{"formula": "Pt3RhLa2Sb4", "sg": "P-4m2, No. 115", "xc": "DFT-r2SCAN", "EFG tensor eigenvalue V_zz for La [×10²¹ V/m²]": 1.21, "La quadrupolar coupling constant C_Q (absolute value) [MHz]": 6.04, "highest pure quadrupole resonance frequency of lanthanum [MHz]": 1.28, "EFG tensor eigenvalue V_zz for Rh [×10²¹ V/m²]": -3.17, "asymmetry parameter of the electric field gradient at Rh": 0.00}
{"formula": "AgTl2F8", "sg": "C2/m, No. 12", "xc": "DFT-r2SCAN", "EFG tensor eigenvalue V_zz for Tl [×10²¹ V/m²]": 9.62, "asymmetry parameter of the electric field gradient at Tl": 0.94, "EFG tensor eigenvalue V_zz for Ag [×10²¹ V/m²]": 19.7, "asymmetry parameter of the electric field gradient at Ag": 0.28}
{"formula": "InSc2C", "sg": "R-3m, No. 166", "xc": "DFT-r2SCAN", "EFG tensor eigenvalue V_zz for Sc [×10²¹ V/m²]": 1.45, "asymmetry parameter of the electric field gradient at Sc": 0.00, "Sc quadrupolar coupling constant C_Q (absolute value) [MHz]": 7.73, "highest pure quadrupole resonance frequency of scandium [MHz]": 1.66, "EFG tensor eigenvalue V_zz for In [×10²¹ V/m²]": -31.4, "asymmetry parameter of the electric field gradient at In": 0.00}
{"formula": "C15H15NO2", "sg": "P-1", "xc": "r2SCAN+rVV10", "EFG tensor eigenvalue V_zz for N [×10²¹ V/m²]": 3.45, "asymmetry parameter of the electric field gradient at N": 0.70, "N quadrupolar coupling constant C_Q (absolute value) [MHz]": 1.70, "highest pure quadrupole resonance frequency of nitrogen [MHz]": 1.58}
{"formula": "CrTa2O6", "sg": "P21/c", "xc": "r2SCAN+U", "EFG tensor eigenvalue V_zz for Cr [×10²¹ V/m²]": 6.48, "asymmetry parameter of the electric field gradient at Cr": 0.69, "Cr quadrupolar coupling constant C_Q (absolute value) [MHz]": 23.5, "highest pure quadrupole resonance frequency of chromium [MHz]": 12.7, "EFG tensor eigenvalue V_zz for Ta [×10²¹ V/m²]": 11.5, "asymmetry parameter of the electric field gradient at Ta": 0.28}
{"formula": "BaPt(AsO4)2", "sg": "P-3", "xc": "DFT-r2SCAN", "EFG tensor eigenvalue V_zz for Ba [×10²¹ V/m²]": 9.36, "asymmetry parameter of the electric field gradient at Ba": 0.00, "Ba quadrupolar coupling constant C_Q (absolute value) [MHz]": 53.4, "highest pure quadrupole resonance frequency of barium [MHz]": 26.7, "EFG tensor eigenvalue V_zz for As [×10²¹ V/m²]": -6.10, "asymmetry parameter of the electric field gradient at As": 0.00}
{"formula": "NiSrP2", "sg": "Cmcm, No. 63", "xc": "DFT-r2SCAN", "EFG tensor eigenvalue V_zz for Sr [×10²¹ V/m²]": -0.82, "asymmetry parameter of the electric field gradient at Sr": 0.79, "Sr quadrupolar coupling constant C_Q (absolute value) [MHz]": 6.07, "highest pure quadrupole resonance frequency of strontium [MHz]": 0.958, "EFG tensor eigenvalue V_zz for Ni [×10²¹ V/m²]": -2.09, "asymmetry parameter of the electric field gradient at Ni": 0.18}
{"formula": "Fr2NaCmI6", "sg": "Fm-3m", "xc": "r2SCAN+rVV10", "EFG tensor eigenvalue V_zz for Fr [×10²¹ V/m²]": 0.00, "EFG tensor eigenvalue V_zz for Na [×10²¹ V/m²]": 0.00, "Cm EFG Vzz [×10²¹ V/m²]": 0.00, "EFG tensor eigenvalue V_zz for I [×10²¹ V/m²]": 11.7, "asymmetry parameter of the electric field gradient at I": 0.00, "I quadrupolar coupling constant C_Q (absolute value) [MHz]": 195}
{"formula": "LaCrRuP2", "sg": "I-4m2", "xc": "DFT-r2SCAN", "EFG tensor eigenvalue V_zz for La [×10²¹ V/m²]": -4.80, "asymmetry parameter of the electric field gradient at La": 0.00, "La quadrupolar coupling constant C_Q (absolute value) [MHz]": 23.9, "highest pure quadrupole resonance frequency of lanthanum [MHz]": 5.12, "EFG tensor eigenvalue V_zz for Cr [×10²¹ V/m²]": 2.36, "asymmetry parameter of the electric field gradient at Cr": 0.00}
{"formula": "MoV2Ti6", "sg": "P-1, No. 2", "xc": "DFT-r2SCAN", "EFG tensor eigenvalue V_zz for V [×10²¹ V/m²]": 1.82, "asymmetry parameter of the electric field gradient at V": 0.92, "V quadrupolar coupling constant C_Q (absolute value) [MHz]": 2.29, "highest pure quadrupole resonance frequency of vanadium [MHz]": 0.445, "EFG tensor eigenvalue V_zz for Mo [×10²¹ V/m²]": 9.88, "asymmetry parameter of the electric field gradient at Mo": 0.67}
{"formula": "Mg14SiBi", "sg": "P-6m2", "xc": "DFT-r2SCAN", "EFG tensor eigenvalue V_zz for Si [×10²¹ V/m²]": 0.59, "asymmetry parameter of the electric field gradient at Si": 0.00, "EFG tensor eigenvalue V_zz for Bi [×10²¹ V/m²]": 20.6, "asymmetry parameter of the electric field gradient at Bi": 0.00, "Bi quadrupolar coupling constant C_Q (absolute value) [MHz]": 210, "highest pure quadrupole resonance frequency of bismuth [MHz]": 35.0}
{"formula": "SnICl", "sg": "Pnma", "xc": "r2SCAN+rVV10", "EFG tensor eigenvalue V_zz for Cl [×10²¹ V/m²]": 7.22, "asymmetry parameter of the electric field gradient at Cl": 0.03, "Cl quadrupolar coupling constant C_Q (absolute value) [MHz]": 14.3, "highest pure quadrupole resonance frequency of chlorine [MHz]": 7.13}